First-principles data

According to DFT-PBEsol, NaLi2YP2 (P-3m1) has a mass density of 3.017 g/cc, an average distance from each atom to its closest neighbor of 2.579 Å, a lattice parameter a of 4.155 Å, a c-axis length of 6.911 Å and a ⟨d⟩ from the Y site to its 6 NNs of 2.896 Å.
According to hybrid DFT (HSE06), PdTi5S10 (P-1) has a calculated bandgap of 0.0 eV.
According to DFT (r2SCAN), LaCu3Si (I4mm) has a N(E_F) of 0.60 per eV per atom.
According to DFT (r2SCAN), VCrRuGa (F-43m) has a N(E_F) of 0.56 per eV per atom.
According to hybrid DFT (HSE06), Cs2CdBr2Cl2 (I4/mmm) has a calculated minimum vertical gap between the valence and conduction bands of 4.30 eV and a calculated E_g (with SOC) of 3.97 eV.
According to DFT (r2SCAN), Li2HgSiSe2Te2 (Fmm2) (+2.4% [010]/[100] shear strain) (remark: without LO-TO splitting) has a highest optical phonon frequency at Γ of 403 1/cm.
At the DFT (r2SCAN) level, Zr2TiSi2 (P4/mbm) shows an ω_p of 2.04 eV, a root mean square (RMS) electron velocity on the Fermi surface of 2.81 ×10⁵ m/s, a product of resistivity and mean free path of 35.7 ×10⁻¹⁶ Ω m², a smallest principal plasma frequency of 1.88 eV, a plasma frequency along the direction where it is highest of 2.12 eV and a ρ × λ (best axis) of 33.8 ×10⁻¹⁶ Ω m².
At the DFT (r2SCAN) level, YRh4CuSn2 (R-3m) shows a DOS(E_F) (with SOC) of 0.35 per eV per atom.
At the DFT (r2SCAN) level, NbVMn2 (Fm-3m) shows a single-crystal elastic constant C11 of 184 GPa, a single-crystal elastic constant C12 of 55.4 GPa and a single-crystal elastic constant C44 of 56.4 GPa.
At the hybrid DFT (HSE06) level, MoMn2Si (C2/m) shows a volume of 12 A^3/atom.
At the DFT (r2SCAN) level, Zr3ZnC (Cmcm) shows an imaginary part of the dielectric constant due to interband transitions at 0.5 eV of 41, an imaginary part of the dielectric constant due to interband transitions at 0.75 eV of 31, an imaginary part of the dielectric constant due to interband transitions at 1 eV of 29, an imaginary part of the dielectric constant due to interband transitions at 1.25 eV of 26, an imaginary part of the dielectric constant due to interband transitions at 1.5 eV of 24 and an imaginary part of the dielectric constant due to interband transitions at 2 eV of 14.
At the PBEsol+DMFT level, MnCoZn2 (P4/mmm) shows a largest persistent d-electron local moment in the paramagnet of 3.120 μB and an instantaneous d-shell moment (maximum over sites) of 3.322 μB.
At the r2SCAN+rVV10 level, VTe5 (Cmcm) shows a V-projected spin moment magnitude from a calculation with spin-orbit coupling of 1.63 μB.
At the DFT (r2SCAN) level, Zn2GaSbN4 (I-4) shows a ΔH_f of -0.2 eV per atom.
According to DFT (r2SCAN), YRh2Pd3 (Cmmm) has a G of 69.5 GPa, a Young's modulus of 184 GPa, a Poisson's ratio (μ) of 0.32, a mass density of 9.88 g/cc, a hydrostatic bulk modulus of 170 GPa and a universal elastic anisotropy index of 0.17.
At the WC level, mercury(II) molybdate (HgMoO4) (P2/c) (remark: doubtful: it includes the strain energy of another functional's geometry) shows a ΔH_f of -1.5 eV per atom.
At the r2SCAN+U level, the (010) surface of TiVO4 (C2/m) (ending in TiVO4 over TiVO4) shows a Ti surface-atom displacement along the outward normal, referenced to the slab center of -0.10 Å and a V surface-atom displacement along the outward normal, referenced to the slab center of -0.09 Å.
At the DFT (r2SCAN) level, titanium on the scandium site (Ti_Sc) (site 3 of 4) in Sc4GaAl2N7 (Cm) (1 of 12 replaced) shows a substitutional energy of 0.7 eV.
According to DFT (r2SCAN), Mg5Ag4Zn (P4/mmm) has a compression modulus of 68 GPa.
At the DFT (r2SCAN) level, Mn2Pd4InSn (R-3m) shows a saturation magnetisation μ_0M_s of 0.79 T and a DOS spin polarization at E_F of -8 %.
At the DFT (r2SCAN) level, Ba3Bi2RuO9 (P-1) (remark: without LO-TO splitting) shows a highest optical phonon frequency at Γ of 658 1/cm.
At the DFT (r2SCAN) level, the (110) surface of Ca2GaNbO6 (C2/m) (ending in half a plane of Ga over O, from the bulk band edges) shows a surface electron affinity of 1.9 eV.
According to r2SCAN with HSE06 band edges, TaMoN deposited on Ge(111) (remark: this method failed its lab check) has an n-SBH of 0.70 eV and a p-SBH of -0.05 eV.
At the DFT (r2SCAN) level, BaSr3Au3 (Cmcm) shows a Sr–Au nearest-neighbor distance of 3.10 Å and a Ba–Au nearest-neighbor distance of 3.16 Å.
According to r2SCAN+U, Ag2NiO3 (P-3m1) has an imaginary part of the dielectric constant due to interband transitions at 0.5 eV of 55, an imaginary part of the dielectric constant due to interband transitions at 0.75 eV of 26, an imaginary part of the dielectric constant due to interband transitions at 1 eV of 14, an imaginary part of the dielectric constant due to interband transitions at 1.25 eV of 8.4, an imaginary part of the dielectric constant due to interband transitions at 1.5 eV of 5.3 and an imaginary part of the dielectric constant due to interband transitions at 2 eV of 1.7.
According to r2SCAN+U, In3VF6 (Pnnm) has a ΔH_f of -2.4 eV per atom.
At the DFT (r2SCAN) level, FeCoIr3 (R3m) shows a Fe-projected spin moment magnitude from a calculation with spin-orbit coupling of 3.02 μB, a Co-projected spin moment magnitude from a calculation with spin-orbit coupling of 2.02 μB and a net spin magnetisation including spin-orbit coupling of 0.90 μB per formula unit.
At the PET-OMAD-S (machine-learned potential) level, In4AlSb3P2 (Cm) ((001) biaxial strain, ε = +1%) shows a min. optical phonon freq. at Γ (imag. as negative) of 38.36 1/cm.
According to DFT (r2SCAN), Na3MoO3F3 (R3) has an ordinary refractive index of 1.593 and a refractive index for light polarized along the c axis of 1.502.
According to PET-OMAD-S (machine-learned potential), Ca2Zn2SeS3 (C2) has a ΔH_f of -1.3 eV per atom.
At the PET-OMat-S (machine-learned potential) level, Nb2Co3Cu (R-3m) shows a ΔH_f of -0.1 eV per atom.
According to r2SCAN with HSE06 band edges, magnesium on the aluminum site (Mg_Al) in ordered In0.25Al0.75As (P-43m) (in the growth environment that most promotes this defect) has a defect formation energy of the 0 charge state for E_F at the valence band edge of 1.12 eV and a defect formation energy of the -1 charge state for E_F at the valence band edge of 1.25 eV.